First-principles data

formula	space group	functional	result
Y2Zn3Sn	Fmmm	r2SCAN	yttrium 4d occupation number per atom 2.5; mean energy of the filled yttrium 4d states measured from the Fermi level -2.03 eV; zinc 3d occupation number per atom 9.9; mean energy of the filled zinc 3d states measured from the Fermi level -7.46 eV; tin 5s occupation number per atom 1.4; mean energy of the filled tin 5s states measured from the Fermi level -8.00 eV
Nb5Ga2Ge	I4/mcm	r2SCAN	germanium 4s occupation number per atom 1.2; mean energy of the filled germanium 4s states measured from the Fermi level -9.25 eV; germanium 4p occupation number per atom 2.9; mean energy of the filled germanium 4p states measured from the Fermi level -3.24 eV
lanthanum nickel silicide La₂NiSi₃	P6/mmm, #191	r2SCAN	silicon 3p occupation number per atom 2.9; mean energy of the filled silicon 3p states measured from the Fermi level -3.02 eV
GaOF	Pmmn, #59	r2SCAN+rVV10	gallium 4s occupation number per atom 0.5; occupied Ga 4s band centre relative to the VBM -5.92 eV; gallium 4p occupation number per atom 0.6; occupied Ga 4p band centre relative to the VBM -3.90 eV; oxygen 2p occupation number per atom 4.9; occupied O 2p band centre relative to the VBM -2.22 eV
Sr-Ni-Pd-Sn compound SrNiPdSn₂	I4̄m2, #119	r2SCAN	nickel 3d occupation number per atom 9.0; mean energy of the filled nickel 3d states measured from the Fermi level -1.53 eV; palladium 4d occupation number per atom 9.4; mean energy of the filled palladium 4d states measured from the Fermi level -3.39 eV; tin 5s occupation number per atom 1.5; mean energy of the filled tin 5s states measured from the Fermi level -7.61 eV
Y-Au-Zn compound Y₃AuZn₈	R3m, #160	r2SCAN	yttrium 4d occupation number per atom 2.8; mean energy of the filled yttrium 4d states measured from the Fermi level -2.16 eV; gold 5d occupation number per atom 9.7; mean energy of the filled gold 5d states measured from the Fermi level -4.80 eV; zinc 3d occupation number per atom 10; mean energy of the filled zinc 3d states measured from the Fermi level -7.58 eV
Pd-Pt-Ga compound Pd₂PtGa₈	C2/m, #12	r2SCAN	palladium 4d occupation number per atom 9.2; mean energy of the filled palladium 4d states measured from the Fermi level -3.95 eV; platinum 5d occupation number per atom 8.9; mean energy of the filled platinum 5d states measured from the Fermi level -4.36 eV; gallium 4s occupation number per atom 1.1; mean energy of the filled gallium 4s states measured from the Fermi level -6.62 eV
La2MgRh2	P4/mbm	r2SCAN	lanthanum 5d occupation number per atom 2.3; mean energy of the filled lanthanum 5d states measured from the Fermi level -2.17 eV; lanthanum 4f occupation number per atom 0.2; mean energy of the filled lanthanum 4f states measured from the Fermi level -1.59 eV; rhodium 4d occupation number per atom 8.5; mean energy of the filled rhodium 4d states measured from the Fermi level -2.04 eV